With classical Monte Carlo in a field (on HSE06's couplings and r2SCAN+U's moments), we obtain for Cr$_2$ReO$_6$ (P4$_2$/mnm) a maximum magnetocaloric entropy change per unit volume at 5 T of 58 mJ/(cm³ K) and a maximum magnetic entropy change for a field change of 5 T of 8.4 J/(kg K).